First-principles data

When orthorhombic RhY3O (space group Pnma, no. 62) is calculated with DFT-r2SCAN, the magnetic moment is 0.00 μB/formula unit. When triclinic Pt14CrNb (space group P-1, no. 2) is calculated with vdW-DF-C09 (remark: another spin order may be lower), the magnetic moment is 2.05 μB/formula unit. We ran DFT (LDA) on tetragonal CoSc2Mg2 (space group I4/mmm, no. 139) and found that its magnetic moment is 0.38 μB/formula unit. We ran SCAN on tetragonal CoSi (space group P4/mmm, no. 123) (remark: another spin order may be lower) and found that its magnetic moment is 0.74 μB/formula unit. We ran r2SCAN+rVV10 on Se5S (space group P1) and found that its magnetic moment is 0.00 μB/formula unit. We ran r2SCAN+rVV10 on triclinic Pt4Na3KAs4S8 (space group P1, no. 1) and found that its magnetic moment is 0.00 μB/formula unit. When NbIn7S2 (space group P-6m2) is calculated with r2SCAN+rVV10, the magnetic moment is 0.00 μB/formula unit. When tetragonal FeN (space group I4/mmm, no. 139) is calculated with rMS-RPBEl, the magnetic moment is 0.00 μB/formula unit.